Simulation summary

We ran r2SCAN meta-GGA on orthorhombic Sc2Au [Pnma] and found that its cell volume V is 255.1 Å³ and its number of formula units Z is 4. When cubic CaBr2 [Fm-3m] is calculated with PET-MAD-S 1.6+D3(BJ) (machine-learned potential), the unit cell volume is 355.7 Å³ and the number of formula units Z is 4. When triclinic LaCuW2O8 [P-1] is calculated with r2SCAN meta-GGA, the cell volume (24 atoms) is 326.4 Å³. We ran r2SCAN meta-GGA on hexagonal Mn3Ge [P6_3/mmc] (remark: doubtful) and found that its unit cell volume (Z = 2) is 113.7 Å³. When YTaO4 [P21/c] is calculated with SevenNet-l3i5 (machine-learned potential), the cell volume (12 atoms) is 161.5 Å³. When tetragonal Al2S3 [I4_1md] is calculated with r2SCAN meta-GGA, the unit cell volume (20 atoms) is 478.9 Å³ and the volume per atom is 23.94 Å³. When body-centered cubic Mo is calculated with PBEsol+SOC, the unit cell volume is 30.76 Å³ and the number of atoms in the cell is 2. We ran r2SCAN meta-GGA on ScTaAg [P4/nmm] and found that its unit cell volume (Z = 2) is 116.0 Å³ and its volume per atom is 19.33 Å³. We ran rigid-ion Morse (force field) on hematite (Fe2O3) and found that its unit cell volume (hexagonal axes, Z = 6) is 285.2 Å³. When tetragonal CaRh2Ge2 [I4/mmm] is calculated with r2SCAN meta-GGA, the volume of the conventional unit cell (10 atoms) is 178.8 Å³ and the volume per atom is 17.88 Å³. We ran HSE06 hybrid DFT on monoclinic Lu2TeSI2 [P2_1/m] and found that its volume of the unit cell is 480.1 Å³, its number of formula units Z is 2 and its volume per atom is 40.01 Å³. We ran r2SCAN meta-GGA on cubic HfZrAl4 [F-43m] and found that its volume of the conventional unit cell is 416.2 Å³ and its number of formula units Z is 4.